First-principles data

Formula; Space group; Case; Theory; Remark; Result
Ca2TiSnSi2O10; P-1; -; r²SCAN; -; effective mass of electrons 5.30 m_e
lead aluminum ruthenium oxide (PbAlRuO6); P-31c; -; r²SCAN; -; net magnetization 0.00 μ_B/atom
SnSb3Te6; Cm; sheet, 2 layers; rVV10; -; energy of cleavage 0.48 J/m²
La-Ru-Sn compound LaRuSn3; I4mm; -; PET-OMAD-S (machine-learned potential); -; bulk modulus 81 GPa
Pm-3m ZrIr3(111) on P21 Te2O5(001); -; -; r2SCAN+rVV10; this method failed a lab check: work of separation; work of separation 1.99 J/m²
RbCoH4; C2/m; -; r²SCAN; -; "4p-projected electron count per Rb site in the occupied bands 6.0; band center ε_4p − E_VBM of occupied Rb states -11.97 eV; 3d-projected electron count per Co site in the occupied bands 7.9; band center ε_3d − E_VBM of occupied Co states -1.92 eV; 1s-projected electron count per H site in the occupied bands 1.3; band center ε_1s − E_VBM of occupied H states -4.32 eV"
silver gold germanide (Ag2Au8Ge); P4/mmm; -; r²SCAN; -; mean interband ε″ (800–2500 nm) 32
Cs4CeSm3S8; R-3m; -; r2SCAN+rVV10 shifted to the HSE06 gap; -; "n_o(589 nm) 2.10; RI at 589 nm (along c) 2.03"